Computed values

La6IrO12 (R-3)
functional: r²SCAN
frequency-pressure slope of the highest phonon mode: 5.1 cm-1/GPa
mode Grüneisen parameter γ(ω_max): 0.99
lowest mode gamma of vibrations at 50 cm-1 or higher: 0.56
elastic bulk modulus: 130 GPa

HfSiO4 (No. 141), F substituting for O next to a H interstitial
functional: HSE
binding energy Eb for Fermi level at the valence band maximum (isolated defects minus complex): -0.27 eV
binding energy Eb for Fermi level in the middle of the gap (isolated defects minus complex): -0.27 eV
binding energy Eb for neutral defects (isolated defects minus complex): 4.17 eV

ZrZn3 (P63/mmc)
functional: r²SCAN
mean specific surface energy of the Wulff polyhedron: 1.462 J/m^2
Wulff area ratio A_{hkl}/A_total for the dominant form: 45 %
equilibrium crystal shape (ECS) flatness: 1
equilibrium crystal shape (ECS) elongation: 1.19
ECS sphericity: 0.94
ΔEf (5 nm particle): -0.136 eV/atom

MgZn2S3 (P3m1), +1% biaxial strain in the (0001) plane
functional: LDA
elastic strain energy: 1.777 meV per atom
average in-plane normal stress (+ tensile, − compressive): 1.432 GPa

Sc3Cu2 (No. 139), 4 GPa
functional: HSEsol
V/N: 17.8 Å3/atom

Ag3In2V3O12 (Ia-3d), temperature: 300
functional: r2SCAN+U
c-axis lattice thermal conductivity at 300 K from the Boltzmann transport equation with r2SCAN+U: 1.10 W/m-K

wurtzite BP
functional: r²SCAN
compressive thermal stress along a per unit temperature rise in a fixed cell at 300 K: 1.5 MPa/K
thermal pressure coefficient along the b axis at 300 K: 1.5 MPa/K
compressive thermal stress along c per unit temperature rise in a fixed cell at 300 K: 1.6 MPa/K

UVP (No. 62)
functional: r²SCAN
V/N: 16.0 Å3/atom